crystal; space group; theory; result
Np2HgBr8; C2/m; r2SCAN+rVV10; "DOS effective mass m_d* of the conduction band 9.2 m₀; effective DOS N_c (T = 300 K) 7e+20 cm⁻³; ΔE to next CB (same spin) 0.00 eV; m_h* 0.80 m₀; m_dh* 1.2 m₀; valence-band effective DOS at 300 K 3.4e+19 cm⁻³"
K2UCl8; C2/m; r2SCAN+rVV10; "DOS effective mass m_d* of the conduction band 31 m₀; effective DOS N_c (T = 300 K) 4.3e+21 cm⁻³; energy offset of the second conduction band from the first 0.35 eV; m_h* 20 m₀; m_dh* 17 m₀; valence-band effective DOS at 300 K 1.7e+21 cm⁻³"
C11H16N4O2S; P-1; r2SCAN+rVV10; "DOS effective mass m_d* of the conduction band 10 m₀; effective DOS N_c (T = 300 K) 8.4e+20 cm⁻³; energy offset of the second conduction band from the first 0.27 eV; m_h* 7.9 m₀; m_dh* 6.0 m₀; valence-band effective DOS at 300 K 3.7e+20 cm⁻³"
Pm2O3; C2/m; DFT (r2SCAN); "DOS effective mass m_d* of the conduction band 1.3 m₀; effective DOS N_c (T = 300 K) 3.9e+19 cm⁻³; energy offset of the second conduction band from the first 0.68 eV; m_h* 5.0 m₀; m_dh* 12 m₀; valence-band effective DOS at 300 K 9.9e+20 cm⁻³"
Zn2GeSe4; I-4; DFT (r2SCAN); "DOS effective mass m_d* of the conduction band 0.18 m₀; effective DOS N_c (T = 300 K) 1.9e+18 cm⁻³; energy offset of the second conduction band from the first 1.24 eV; m_h* 0.63 m₀; m_dh* 1.8 m₀; valence-band effective DOS at 300 K 5.9e+19 cm⁻³"
NaMgMnBr5; C2/c; r2SCAN+U+rVV10; "DOS effective mass m_d* of the conduction band 0.39 m₀; effective DOS N_c (T = 300 K) 6.1e+18 cm⁻³; ΔE to next CB (same spin) 0.23 eV; m_h* 4.2 m₀; m_dh* 8.1 m₀; valence-band effective DOS at 300 K 5.8e+20 cm⁻³"
ZrEr3K3Se8; R-3m; r2SCAN+rVV10; "DOS effective mass m_d* of the conduction band 0.83 m₀; effective DOS N_c (T = 300 K) 1.9e+19 cm⁻³; energy offset of the second conduction band from the first 0.08 eV; m_h* 0.66 m₀; m_dh* 1.5 m₀; valence-band effective DOS at 300 K 4.8e+19 cm⁻³"
InTbNa2Cl6; R3; r2SCAN+rVV10; "DOS effective mass m_d* of the conduction band 4.6 m₀; effective DOS N_c (T = 300 K) 2.5e+20 cm⁻³; energy offset of the second conduction band from the first 0.12 eV; m_h* 5.1 m₀; m_dh* 5.6 m₀; valence-band effective DOS at 300 K 3.3e+20 cm⁻³"
GdLa2SbO7; Imma; DFT (r2SCAN); "DOS effective mass m_d* of the conduction band 0.55 m₀; effective DOS N_c (T = 300 K) 1e+19 cm⁻³; ΔE to next CB (same spin) 1.26 eV; m_h* 1.7 m₀; m_dh* 2.1 m₀; valence-band effective DOS at 300 K 7.5e+19 cm⁻³"
IrCuSr2O6; I4/m; DFT (r2SCAN); "DOS effective mass m_d* of the conduction band 2.8 m₀; effective DOS N_c (T = 300 K) 1.2e+20 cm⁻³; ΔE to next CB (same spin) 0.13 eV; m_h* 2.2 m₀; m_dh* 4.3 m₀; valence-band effective DOS at 300 K 2.2e+20 cm⁻³"
LiRbSeO4; P63; DFT (r2SCAN); "DOS effective mass m_d* of the conduction band 0.64 m₀; effective DOS N_c (T = 300 K) 1.3e+19 cm⁻³; energy offset of the second conduction band from the first 0.93 eV; m_h* 7.3 m₀; m_dh* 12 m₀; valence-band effective DOS at 300 K 1.1e+21 cm⁻³"
Er2Na2B2TeO10; P21/c; DFT (r2SCAN); "DOS effective mass m_d* of the conduction band 0.69 m₀; effective DOS N_c (T = 300 K) 1.4e+19 cm⁻³; energy offset of the second conduction band from the first 0.62 eV; m_h* 14 m₀; m_dh* 18 m₀; valence-band effective DOS at 300 K 1.9e+21 cm⁻³"